DFT results

Calculations on the NiBi phase with DFT-r2SCAN yield a volume change on forming from the elements of -18.8 %, a heat of formation of 4.54 kJ/mol, an energy above competing phases of 4.6 kJ/mol, a Young's modulus of 111 GPa, a bulk modulus of 102 GPa and a shear modulus of 42 GPa.

With DFT-r2SCAN, we obtain for NiSn a volume change on forming from the elements of -10.7 %, a heat of formation of -52.6 kJ/mol, an energy above competing phases of -3.6 kJ/mol, a Young's modulus of 144 GPa, a bulk modulus of 125 GPa and a shear modulus of 55 GPa.

With DFT-r2SCAN, we obtain for Ni-doped Ag$_9$In$_4$ (Ni on 18/36 Ag sites) (remark: it fails the test of stability) a volume change on forming from the elements of -9.55 %, a heat of formation of -0.0353 eV/atom and an energy above competing phases of 0.102 eV/atom.

Calculations on the Ni$_2$Zn$_{11}$ phase with DFT-r2SCAN yield a volume change on forming from the elements of -4.71 %, a heat of formation of -209 kJ/mol, an energy above competing phases of -112 kJ/mol, a Young's modulus of 141 GPa, a bulk modulus of 118 GPa and a shear modulus of 54 GPa.

Calculations on Pt2Al with Cu on 2 of 16 Pt sites with DFT-r2SCAN yield a volume change on forming from the elements of -5.82 %, a heat of formation of -0.8835 eV/atom and an energy above competing phases of -0.0123 eV/atom.

Calculations on Pb-doped AgIn (Pb on 2/10 In sites) with DFT-r2SCAN (remark: it fails the test of stability) yield a volume change on forming from the elements of -2.03 %, a heat of formation of 0.0337 eV/atom and an energy above competing phases of 0.080 eV/atom.

Calculations on Zn-doped Cu$_3$Sn (Zn on 3/30 Cu sites) with DFT-r2SCAN yield a volume change on forming from the elements of -8.70 %, a heat of formation of 0.00909 eV/atom and an energy above competing phases of 0.051 eV/atom.

Calculations on the PtIn$_2$ phase with DFT-r2SCAN yield a volume change on forming from the elements of -3.24 %, a heat of formation of -176.1 kJ/mol and an energy above competing phases of -14.4 kJ/mol.